{"formula": "intermetallic HfZrCu", "sg": "I4mm", "xc": "r²SCAN", "unit cell volume [Å³]": 113.6, "number of atoms in the cell": 6}
{"formula": "intermetallic SrPb3", "sg": "Pm-3m", "xc": "MACE-MPA-0 (machine-learned potential)", "conventional cell volume (4 atoms) [Å³]": 128.5}
{"formula": "CaRhFeP2", "sg": "F222", "xc": "SevenNet-l3i5 (machine-learned potential)", "cell volume (Z = 4) [Å³]": 300.6, "volume per atom [Å³]": 15.03}
{"formula": "SnPb5S3TeSe2", "sg": "Cm", "xc": "PET-OMat-S (machine-learned potential)", "unit cell volume (24 atoms) [Å³]": 702.6}
{"formula": "LiB3O5 (lithium triborate)", "sg": "Cm", "xc": "r2SCANh", "unit cell volume [Å³]": 178.9, "number of atoms in the cell": 18}
{"formula": "intermetallic Ta6WIr5", "sg": "Cmmm", "xc": "r²SCAN", "volume of the conventional unit cell [Å³]": 386.7, "number of formula units Z": 2}
{"formula": "intermetallic Ni3Fe", "sg": "I4/mmm", "xc": "SevenNet-l3i5 (machine-learned potential)", "volume of the unit cell (Z = 2) [Å³]": 87.68}
{"formula": "intermetallic Hf3Co8Ga", "sg": "R3m", "xc": "r²SCAN", "volume of the unit cell (hexagonal axes) [Å³]": 476.6, "number of atoms in the cell": 36, "volume per atom [Å³]": 13.24}
{"formula": "In2PBi", "sg": "I-42d", "xc": "WC", "volume of the conventional unit cell (Z = 4) [Å³]": 503.7}
{"formula": "MgI2 (magnesium iodide)", "sg": "P-3m1", "xc": "PBE", "volume of the unit cell [Å³]": 120.3, "number of formula units Z": 1}
{"formula": "intermetallic TbSn3Bi5", "sg": "P2/m", "xc": "r2SCAN+rVV10", "unit cell volume (Z = 4) [Å³]": 1111}
{"formula": "Ta2CBi2S2", "sg": "R-3m", "xc": "vdW-DF3-opt2", "volume of the conventional unit cell (hexagonal axes, 21 atoms) [Å³]": 424.0}
{"formula": "Ca2La3Sb3As", "sg": "P63/mcm", "xc": "r²SCAN", "unit cell volume (Z = 2) [Å³]": 554.8}
{"formula": "tin mercury sulfide Sn2HgS3", "sg": "I4/mmm", "xc": "SevenNet-l3i5 (machine-learned potential)", "conventional cell volume [Å³]": 287.5, "number of formula units Z": 2, "volume per atom [Å³]": 23.96}
{"formula": "HfSiO4 (hafnium orthosilicate)", "sg": "I-4m2", "xc": "SevenNet-l3i5 (machine-learned potential)", "cell volume [Å³]": 138.3, "number of formula units Z": 2, "volume per atom [Å³]": 11.53}
{"formula": "intermetallic Cu7Zn2Al", "sg": "Cmmm", "xc": "r²SCAN", "unit cell volume [Å³]": 241.6, "number of formula units Z": 2}